Computed values

Within HSE06 + spin-orbit coupling, Sr3GaN3 (P63/m) is found to have an a-axis electrical conductivity per relaxation time σ/τ of the undoped material at 900 K of 0.0020 ×10¹⁸ per Ω m s and a c-axis electrical conductivity per relaxation time σ/τ of the undoped material at 900 K of 0.0016 ×10¹⁸ per Ω m s.

Ca<sub>3</sub>GeO (Pnma) was studied in r²SCAN + spin-orbit coupling (remark: The undoped crystal's own electrons and holes change the coefficient by 10 μV/K or more up to 10¹⁸ per cm³ at 600 K and up to 10¹⁹ at 900 K, and the second set's often at heavier doping and lower temperature too. Those values hang on the gap, and on giving electrons and holes the same relaxation time. r2SCAN usually makes a gap too narrow. HSE06 gives these bands a gap of 0.65 eV), where its a-axis electrical conductivity per relaxation time σ/τ of the undoped material at 300 K equals 0.00075 ×10¹⁸ per Ω m s, its a-axis electrical conductivity per relaxation time σ/τ of the undoped material at 600 K equals 0.094 ×10¹⁸ per Ω m s and its a-axis electrical conductivity per relaxation time σ/τ of the undoped material at 900 K equals 0.63 ×10¹⁸ per Ω m s.

Within r²SCAN + spin-orbit coupling, Ca<sub>2</sub>SnTe<sub>3</sub> (Immm) (remark: The undoped crystal's own electrons and holes change the coefficient by 10 μV/K or more up to 10¹⁸ per cm³ at 900 K, and the second set's often at heavier doping and lower temperature too. Those values hang on the gap, and on giving electrons and holes the same relaxation time. r2SCAN usually makes a gap too narrow. HSE06 gives these bands a gap of 1.51 eV) is found to have an a-axis electrical conductivity per relaxation time σ/τ of the undoped material at 600 K of 9.7e-06 ×10¹⁸ per Ω m s, an a-axis electrical conductivity per relaxation time σ/τ of the undoped material at 900 K of 0.00092 ×10¹⁸ per Ω m s, a relaxation-time-normalized electrical conductivity of the undoped crystal parallel to the b axis at 600 K of 0.00044 ×10¹⁸ per Ω m s, a relaxation-time-normalized electrical conductivity of the undoped crystal parallel to the b axis at 900 K of 0.047 ×10¹⁸ per Ω m s, a c-axis electrical conductivity per relaxation time σ/τ of the undoped material at 600 K of 7.7e-06 ×10¹⁸ per Ω m s and a c-axis electrical conductivity per relaxation time σ/τ of the undoped material at 900 K of 0.00072 ×10¹⁸ per Ω m s.

Within r²SCAN + spin-orbit coupling, CdSnAsP (I212121) (remark: The undoped crystal's own electrons and holes change the coefficient by 10 μV/K or more up to 10¹⁸ per cm³ at 600 K and up to 10¹⁹ at 900 K, and the second set's often at heavier doping and lower temperature too. Those values, of which some even have their sign reversed, hang on the gap, and on giving electrons and holes the same relaxation time. r2SCAN usually makes a gap too narrow. HSE06 gives these bands a gap of 0.75 eV) is found to have a c-axis electrical conductivity per relaxation time σ/τ of the undoped material at 300 K of 0.00058 ×10¹⁸ per Ω m s, a c-axis electrical conductivity per relaxation time σ/τ of the undoped material at 600 K of 0.072 ×10¹⁸ per Ω m s and a c-axis electrical conductivity per relaxation time σ/τ of the undoped material at 900 K of 0.44 ×10¹⁸ per Ω m s.